Computed values

| crystal | symmetry | system | method | CBM depth below vacuum [eV] |
|---|---|---|---|---|
| Sr2VN3 | C2/c | (001) face, N termination above Sr, from the bulk band edges | DFT-HSE06 | 1.94 |
| ZrTiO4 | P2/c | (11-1) surface, ending in 2 O over O, from the bulk band edges | DFT-r2SCAN | 4.20 |